PBEsol gives intermetallic AgCeCu2 (No. 194) a unit-cell volume of 143.8 Å³ and a number of atoms in the cell of 8. r2SCAN+rVV10 predicts that Sn4As2Se (No. 139) has a unit-cell volume (14 atoms) of 372.7 Å³ and a volume per atom of 26.62 Å³. PET-MAD-S 1.6 (machine-learned potential) predicts that B1 RbBr has a unit-cell volume of 334.0 Å³ and a number of atoms in the cell of 8. PBEsol gives KIn2GaI4 (P2/m) a unit-cell volume of 310.9 Å³ and a number of formula units Z of 1. rev-vdW-DF2 predicts that SrGe2As2 (R-3m) has a unit-cell volume (hexagonal axes) of 363.1 Å³ and a number of formula units Z of 3. PBE gives RbMg4Bi3 (P4/mmm) a unit-cell volume of 268.7 Å³ and a number of atoms in the cell of 8. r2SCAN gives wolframite-type GaTaO4 a unit-cell volume (12 atoms) of 127.2 Å³. AM05 gives intermetallic PtAuAgZn (No. 99) a unit-cell volume (Z = 1) of 61.45 Å³. PET-OMat-S (machine-learned potential) predicts that niobium tungsten oxide (NbWO4) (No. 109) (remark: doubtful: it relaxed to a cell whose proportions differ from the given one's by over 8%) has a unit-cell volume (24 atoms) of 304.1 Å³. HSE06 predicts that CsMg2Cd2As3 (P-4m2) has a unit-cell volume (Z = 1) of 221.2 Å³. r2SCAN+rVV10 predicts that K2Sr(CO3)2 (No. 166) has a unit-cell volume (hexagonal axes) of 481.5 Å³, a number of atoms in the cell of 33 and a volume per atom of 14.59 Å³. r2SCAN predicts that Cr4GeS8 (No. 216) has a unit-cell volume of 982.8 Å³, a number of atoms in the cell of 52 and a volume per atom of 18.90 Å³. MACE-MPA-0 (machine-learned potential) predicts that intermetallic Zn3Al5 (No. 166) has a unit-cell volume (hexagonal axes) of 386.6 Å³ and a number of atoms in the cell of 24. BLYP gives TlGaTe2 (I4/mcm) a unit-cell volume (Z = 4) of 588.3 Å³. r2SCAN predicts that copper ruthenium tantalum oxide (CuRuTaO6) (No. 102) has a unit-cell volume of 195.7 Å³, a number of formula units Z of 2 and a volume per atom of 10.87 Å³. PBE+D3(BJ) predicts that PtSSe (No. 2) has a unit-cell volume of 112.9 Å³, a number of atoms in the cell of 6 and a volume per atom of 18.82 Å³.